compound, method, remark, result
orthorhombic Ca2Ge (011) on top of anosovite-type Ta3N5 (001), r2SCAN+rVV10, -, work of separation 2.14 J/m²; shortest distance across 2.30 Å; interface dipole -0.50 eV
half-Heusler LiAlSi (100) on top of triclinic Nb2Se9 (001), r2SCAN+rVV10, -, work of separation 1.79 J/m²; shortest distance across 2.39 Å; interface dipole -0.52 eV
chalcopyrite AgAlTe2 (103) on top of calcium ferrite-type SrIn2O4 (100), r2SCAN+rVV10, -, work of separation 1.89 J/m²; shortest distance across 1.76 Å; interface dipole 1.30 eV
cubic TiN (100) on top of monoclinic InTaO4 (110), r2SCAN+rVV10, this method failed a lab check: work of separation, work of separation 1.55 J/m²
D03-ordered Fe3Al (111) on top of InSe (0001) (P63/mmc), r2SCAN+rVV10, this method failed a lab check: work of separation, work of separation 1.75 J/m²
hexagonal Ta3AlC2 (0001) on top of cubic HfW2 (111), r2SCAN+rVV10, -, work of separation 6.74 J/m²; shortest distance across 2.82 Å; contact potential -0.03 eV
I-42d CuInTe2(110) on P-4m2 InGaSb2(100) [zincblende (110)], r2SCAN+rVV10, -, work of separation 1.03 J/m²; shortest distance across 2.54 Å; interface dipole 0.18 eV
cubic AlP (110) on top of hexagonal Ba4Ta2O9 (0001), r2SCAN+rVV10, -, work of separation 0.801 J/m²; shortest distance across 1.77 Å; interface dipole 2.72 eV